Within DFT (r2SCAN), YU3P4 (Cmmm) is found to have an imaginary part of the interband dielectric function at 3 eV of 9.6 and an imaginary part of the interband dielectric function at 5 eV of 7.6.
Within DFT (r2SCAN), tetragonal Pt$_{5}$AuZn$_{4}$ (P4/mmm) is found to have an imaginary part of the interband dielectric function at 0.5 eV of 37, an imaginary part of the interband dielectric function at 0.75 eV of 26, an imaginary part of the interband dielectric function at 1 eV of 17, an imaginary part of the interband dielectric function at 1.25 eV of 15, an imaginary part of the interband dielectric function at 1.5 eV of 16 and an imaginary part of the interband dielectric function at 2 eV of 16.
Within DFT (r2SCAN), cubic LaAu$_{4}$Sb (F$\bar{4}$3m) is found to have an imaginary part of the interband dielectric function at 0.5 eV of 32, an imaginary part of the interband dielectric function at 0.75 eV of 35, an imaginary part of the interband dielectric function at 1 eV of 49, an imaginary part of the interband dielectric function at 1.25 eV of 46, an imaginary part of the interband dielectric function at 1.5 eV of 34 and an imaginary part of the interband dielectric function at 2 eV of 26.
CaLaPt2 (Amm2) was studied in DFT (r2SCAN), where its imaginary part of the interband dielectric function at 0.5 eV equals 22, its imaginary part of the interband dielectric function at 0.75 eV equals 27, its imaginary part of the interband dielectric function at 1 eV equals 14, its imaginary part of the interband dielectric function at 1.25 eV equals 10, its imaginary part of the interband dielectric function at 1.5 eV equals 12 and its imaginary part of the interband dielectric function at 2 eV equals 16.
Within r2SCAN+rVV10, orthorhombic Sr$_{3}$LaTe$_{4}$ (Cmmm) is found to have an imaginary part of the interband dielectric function at 0.5 eV of 0.13, an imaginary part of the interband dielectric function at 0.75 eV of 1.0, an imaginary part of the interband dielectric function at 1 eV of 1.1, an imaginary part of the interband dielectric function at 1.25 eV of 1.6, an imaginary part of the interband dielectric function at 1.5 eV of 0.99 and an imaginary part of the interband dielectric function at 2 eV of 0.48.
Nb6AlSn (Amm2) was studied in DFT (r2SCAN), where its imaginary part of the interband dielectric function at 3 eV equals 21 and its imaginary part of the interband dielectric function at 5 eV equals 11.
Within r2SCAN+rVV10, monoclinic BaPtBi (C2/m) is found to have an imaginary part of the interband dielectric function at 3 eV of 7.5 and an imaginary part of the interband dielectric function at 5 eV of 7.2.
Within DFT (r2SCAN), monoclinic Ca$_{3}$RhC$_{4}$ (C2/m) is found to have an imaginary part of the interband dielectric function at 3 eV of 11 and an imaginary part of the interband dielectric function at 5 eV of 2.9.